trigonal Eu2LuS3 (P-3m1) was studied in r²SCAN (remark: the magnetic order is undecided), where its magnetic moment per atom equals 2.32 μB/atom.
119Sn Mössbauer spectroscopy of orthorhombic BaIn4Sn2 (Cmmm) was studied in r²SCAN, where its isomer shift (IS) at the Sn site relative to CaSnO3 or SnO2 equals 2.33 mm/s, its Mössbauer quadrupole splitting of tin equals -0.48 mm/s, its EFG tensor eigenvalue Vzz for Sn equals 5.48 ×10²¹ V/m² and its Sn quadrupolar asymmetry parameter ηQ equals 0.59.
Within r²SCAN, Sn2Nb2O7 (C2/m) is found to have an ωLO,max of 855 cm⁻¹.
cubic ReAl12 (Im-3) was studied in r²SCAN, where its single-crystal elastic constant C11 equals 211 GPa, its single-crystal elastic constant C12 equals 52.7 GPa and its single-crystal elastic constant C44 equals 90.6 GPa.
rhombohedral NiPt2Ag (R3m) was studied in r²SCAN, where its absorption cross section per unit volume of a small sphere in water from 400 to 700 nm equals 18 μm²/μm³ and its absorption cross section per unit volume of a small sphere in water from 700 to 1350 nm equals 3.7 μm²/μm³.
Gallium incorporated on the germanium sublattice (Ga(Ge)) in cubic Mg2Ge was studied in r2SCAN with HSE06 band edges, where its E(0/−) - E_VBM equals 0.02 eV and its E_CBM - E(0/−) equals 0.49 eV.
Within r2SCAN + spin-orbit coupling, MnPd6Cu2 (C2/m) is found to have a Cu orbital moment for magnetization along the b axis of 0.002 Bohr magnetons.
ZrPd3In2 (P4/mmm) was studied in r²SCAN (remark: metallic, and in good metals electrons carry most of the heat), where its Pugh's ratio B/G equals 3.19, its longitudinal sound velocity equals 4.33 km/s, its shear wave velocity equals 2.03 km/s, its average speed of sound equals 2.29 km/s, its θD equals 260 K and its minimum lattice thermal conductivity κ_min equals 0.68 W/mK.
Mn3SiS2F6 (C2) was studied in r2SCAN+U, where its single-crystal elastic constant C11 equals 70.6 GPa, its single-crystal elastic constant C12 equals 61.6 GPa, its single-crystal elastic constant C13 equals 48.7 GPa, its single-crystal elastic constant C22 equals 86.1 GPa, its single-crystal elastic constant C23 equals 49.5 GPa and its single-crystal elastic constant C33 equals 109 GPa.
MnCoTe (F-43m) was studied in GGA-PBEsol, where its lowest optical-branch frequency at the BZ center (negative for an imaginary mode) equals 186.4 cm⁻¹.
tetragonal Y5Ga2B8 (P4/mbm) was studied in r²SCAN, where its EFG tensor eigenvalue Vzz for Ga equals -3.55 ×10²¹ V/m², its Ga quadrupolar asymmetry parameter ηQ equals 0.99, its abs(CQ) for Ga equals 14.7 MHz and its max. NQR freq. (Ga) equals 8.45 MHz.
Within r²SCAN, orthorhombic Ba2Co3N2 (Cmce) is found to have an electron m* (∥ c) of 0.46 m_e, an effective mass of electrons along the crystallographic a axis of 1.1 m_e and an electron mass parallel to the b-axis of 4.0 m_e.
NiIr3Ge4 (Pm) was studied in r²SCAN, where its plasma frequency ωp equals 3.70 eV, its rms band velocity at the Fermi level equals 5.18 ×10⁵ m/s, its ρ0λ product equals 20.3 ×10⁻¹⁶ Ω m², its lowest Drude plasma frequency equals 1.97 eV, its maximum plasma frequency equals 5.42 eV and its figure of merit ρλ along the optimal transport axis equals 10.3 ×10⁻¹⁶ Ω m².
cubic Rb3VO4 (P-43m) was studied in GGA-PBEsol, where its lowest optical-branch frequency at the BZ center (negative for an imaginary mode) equals 35.43 cm⁻¹, its average electronic part of the relative permittivity equals 2.739, its static refractive index n(0) averaged over directions equals 1.655 and its birefringence (ne − no) equals 0.000.
Within r2SCAN+rVV10, cubic Na3Bi (Fm-3m) is found to have an E_f of -0.49 eV atom⁻¹. Measurements on Na3Bi (P63/mmc) find a formation enthalpy of -191 kJ/mol.
Within r2SCAN+rVV10, monoclinic KTlBeCl4 (P21/m) is found to have an energy offset between the first and second valence bands of 0.00 eV.
Within r²SCAN, spinel Lu2MgS4 (T/K = 600) is found to have a force from third-order IFCs as % of that from second-order IFCs at classical thermal displacements of 26, a 100 × τ_4ph⁻¹/τ_total⁻¹ for heat-carrying modes of 14 and a wave-like tunneling share of κL in percent of 6.
monoclinic KLa5C2Cl10 (P21/c) was studied in r2SCAN+rVV10, where its computed E_gap equals 2.22 eV.
the TiSi(001)/HfSe2(0001) contact was studied in r2SCAN+rVV10 with HSE06 band edges (remark: this method failed a lab check: a barrier's change between two metals on one substrate), where its n-type Schottky barrier equals 0.18 eV and its p-type Schottky barrier equals 0.82 eV.
Within r²SCAN, Pd2Pt2P (Ccc2) is found to have a N(EF) with SOC of 0.56 per eV per atom.
Within r2SCAN+rVV10, monoclinic Ni3RuSb3 (P21) is found to have an E_f of -0.18 eV atom⁻¹.
Within r²SCAN, Ta4NiPt (P4/mcc) is found to have a 450 nm reflectance of 53 %, a 550 nm reflectance of 54 %, a 633 nm reflectance of 57 % and a 650 nm reflectance of 57 %.
Within r2SCAN with HSE06 band edges, iron incorporated on the magnesium sublattice (Fe(Mg)) in orthorhombic Mg2InPN4 (Pmn21) is found to have an E(+/0) - E_VBM of 2.06 eV and an E_CBM - E(+/0) of 1.16 eV.
trigonal KCaTmBr6 (P-31c) was studied in r2SCAN+rVV10, where its dNN(Tm–Br) equals 2.75 Å, its dNN(Ca–Br) equals 2.88 Å and its dNN(K–Br) equals 3.23 Å.